Computed values

Task: estimate the r2SCAN meta-GGA result for V2CAs [P63/mmc].
Answer: net magnetic moment 0.00 μB/formula unit

Task: estimate the r2SCAN+rVV10 result for BaPdCl4 [Pbcn].
Answer: net magnetic moment 0.00 μB/formula unit

Task: estimate the r2SCAN meta-GGA result for CaGeTe2 [R-3m].
Answer: net magnetic moment 0.00 μB/formula unit

Q: What does AM05 give for Ba2SiMnS6 [P-3m1] (remark: another spin order may be lower)?
A: The net magnetic moment is 2.99 μB/formula unit.

Q: What does r2SCAN meta-GGA give for Ti6ON5 [C2/m]?
A: The net magnetic moment is 0.00 μB/formula unit.

Q: What does r2SCAN+rVV10 give for Au2EuBaAs2 [P-3m1]?
A: The net magnetic moment is 6.97 μB/formula unit.

Task: estimate the r2SCAN meta-GGA result for Al32CoN31 [P-43m].
Answer: net magnetic moment 0.00 μB/formula unit

Q: What does r2SCAN+rVV10 give for Mo3IrTe5 [P-1] (remark: the magnetic order is undecided)?
A: The net magnetic moment is 0.26 μB/formula unit.

Task: estimate the HISS result for MnHg2MgTe4 [P-4m2] (remark: not the ground state).
Answer: net magnetic moment 5.00 μB/formula unit

Task: estimate the HISS result for MoVO5 [P4/n] (remark: other calculations of this phase find no net moment).
Answer: net magnetic moment 1.00 μB/formula unit

Q: What does r2SCAN meta-GGA give for PdS2 [Pnnm]?
A: The net magnetic moment is 0.00 μB/formula unit.

Task: estimate the r2SCAN+U+rVV10 result for RbCr2F12 [P1].
Answer: net magnetic moment 1.00 μB/formula unit

Task: estimate the DFT (PBE) result for Al3Ni2La5 [Cmcm].
Answer: net magnetic moment 0.00 μB/formula unit

Task: estimate the r2SCAN meta-GGA result for PdFeW2 [P-1] (remark: the magnetic order is undecided).
Answer: net magnetic moment 3.3 μB/formula unit

Q: What does r2SCAN+rVV10 give for GaGeSe3 [P-31m]?
A: The net magnetic moment is 0.00 μB/formula unit.

Task: estimate the DFT (PBE) result for Ti6PdI [Pm-3].
Answer: net magnetic moment 0.00 μB/formula unit